DFT results

Task: estimate the r²SCAN+rVV10 with HSE06 band edges result for I4/mcm CuAl2(211) on F-43m AlSb(110) (remark: this method failed a lab check: a barrier's change between two metals on one substrate).
Answer: n-type barrier height 0.90 eV and p-type barrier height 0.65 eV

Task: estimate the r²SCAN+rVV10 with HSE06 band edges result for Rb2Se(111) contacted by Ti2AlC(0001) (remark: this method failed a lab check: a barrier's change between two metals on one substrate).
Answer: n-type barrier height 0.40 eV and p-type barrier height 2.23 eV

Q: What does r²SCAN+rVV10 with HSE06 band edges give for Ta(110) on YOF(0001) (rhombohedral oxyfluoride structure)?
A: The n-type barrier height is 2.59 eV.

Task: estimate the r²SCAN with HSE06 band edges result for Gd on a BP(001) substrate (remark: this method failed a lab check: a barrier's change between two contacts on one III–V crystal; this method failed a lab check: a barrier's change between two nitrides or other such compounds on Si or Ge; 4f levels left out).
Answer: n-type barrier height 0.778 eV and p-type barrier height 1.17 eV

Q: What does r²SCAN+rVV10 with HSE06 band edges give for Cs2PbCl6(111) contacted by ThNi2(0001) (remark: this method failed a lab check: a barrier's change between two metals on one substrate)?
A: The n-type barrier height is -0.52 eV and the p-type barrier height is 2.94 eV.

Q: What does r²SCAN+rVV10 with HSE06 band edges give for La2O2Se(0001) contacted by TiSi2(001) (Fddd) (remark: this method failed a lab check: a barrier's change between two metals on one substrate)?
A: The n-type barrier height is 0.705 eV and the p-type barrier height is 2.56 eV.

Q: What does r²SCAN+rVV10 with HSE06 band edges give for AlF3(11−20) covered by Ti(0001) (remark: the interface didn't stay intact)?
A: The n-type barrier height is 3.02 eV.

Task: estimate the r²SCAN+rVV10 with HSE06 band edges result for Ge2ON2(110) contacted by Ta2Ni(110) (remark: this method failed a lab check: a barrier's change between two metals on one substrate).
Answer: n-type barrier height 1.23 eV and p-type barrier height 3.23 eV

Task: estimate the r²SCAN with HSE06 band edges result for Sb on a BeTe(110) substrate (remark: this method failed a lab check: a barrier's change between two contacts on one III–V crystal; this method failed a lab check: a barrier's change between two nitrides or other such compounds on Si or Ge).
Answer: n-type barrier height 1.73 eV and p-type barrier height 0.68 eV

Task: estimate the r²SCAN+rVV10 with HSE06 band edges result for LiZnN(110) contacted by NbP(001) (remark: this method failed a lab check: a barrier's change between two metals on one substrate).
Answer: n-type barrier height 0.09 eV and p-type barrier height 1.80 eV

Task: estimate the DFT-r2SCAN result for the junction between (110)-oriented MoSi2 and (001)-oriented Si (remark: an idealized interface; this method failed its lab check).
Answer: n-type Schottky barrier height 0.61 eV and p-type Schottky barrier height 0.17 eV

Task: estimate the r²SCAN+rVV10 with HSE06 band edges result for NaScO2(10-11) contacted by Ta2B(211) (remark: this method failed a lab check: a barrier's change between two metals on one substrate).
Answer: n-type barrier height 1.58 eV and p-type barrier height 4.21 eV

Q: What does r²SCAN+rVV10 with HSE06 band edges give for Ba4Sb2O(001) contacted by Ti9Se2(010) (remark: this method failed a lab check: a barrier's change between two metals on one substrate)?
A: The n-type barrier height is 0.04 eV and the p-type barrier height is 0.91 eV.

Task: estimate the r²SCAN with HSE06 band edges result for V3Ge on a Si(110) substrate.
Answer: n-type barrier height 0.32 eV and p-type barrier height 0.79 eV

Task: estimate the r²SCAN+rVV10 with HSE06 band edges result for ZnGeAs2(101) contacted by Ti3InN(110) (remark: this method failed a lab check: a barrier's change between two metals on one substrate).
Answer: n-type barrier height 0.75 eV and p-type barrier height 0.27 eV

Q: What does r²SCAN+rVV10 with HSE06 band edges give for hexagonal MoTe2(0001) contacted by Ti3Al(10-10) (remark: this method failed a lab check: a barrier's change between two metals on one substrate)?
A: The n-type barrier height is 0.43 eV and the p-type barrier height is 0.78 eV.

Task: estimate the r²SCAN+rVV10 with HSE06 band edges result for B4C(010) contacted by Cr(100) (remark: this method failed a lab check: a barrier's change between two metals on one substrate).
Answer: n-type barrier height 2.02 eV and p-type barrier height 1.76 eV

Task: estimate the r²SCAN+rVV10 with HSE06 band edges result for hexagonal MoS2(0001) contacted by ThTe(111) (remark: this method failed a lab check: a barrier's change between two metals on one substrate).
Answer: n-type barrier height 0.433 eV and p-type barrier height 1.01 eV

Task: estimate the r²SCAN+rVV10 with HSE06 band edges result for the NiTe2/1L InSe junction (remark: this method failed a lab check: a barrier's change between two contacts, against spectra).
Answer: n-type barrier height 0.521 eV and p-type barrier height 1.89 eV

Q: What does r²SCAN+rVV10 with HSE06 band edges give for Gd2Ti2O7(110) contacted by Re(0001) (remark: this method failed a lab check: a barrier's change between two metals on one substrate; 4f levels left out)?
A: The n-type barrier height is 0.789 eV and the p-type barrier height is 3.70 eV.

Q: What does r²SCAN with HSE06 band edges give for Tb on a GaAs(110) substrate (remark: this method failed a lab check: a barrier's change between two contacts on one III–V crystal; this method failed a lab check: a barrier's change between two nitrides or other such compounds on Si or Ge; 4f levels left out)?
A: The n-type barrier height is 0.461 eV and the p-type barrier height is 0.764 eV.
As measured, Tb on GaAs has a Schottky barrier for electrons of 0.75 eV (film, 1e+16 carriers per cm³, MOCVD-grown GaAs, metal deposited in UHV, I-V).

Q: What does DFT-r2SCAN give for H_i at the WSi2(110)/Si(001) interface (impurity sheet density 1.12×10¹⁴ cm⁻²) (remark: an idealized interface; this method failed its lab check)?
A: The n-type Schottky barrier height is 0.56 eV and the p-type Schottky barrier height is 0.22 eV.

Task: estimate the r²SCAN+rVV10 with HSE06 band edges result for ferroelectric orthorhombic HfO2(110) contacted by Ni3S2(01-12) (remark: this method failed a lab check: a barrier's change between two metals on one substrate).
Answer: n-type barrier height 2.47 eV and p-type barrier height 3.57 eV

Task: estimate the r²SCAN with HSE06 band edges result for Sc3Si5 on a Ge(001) substrate.
Answer: n-type barrier height 0.21 eV and p-type barrier height 0.44 eV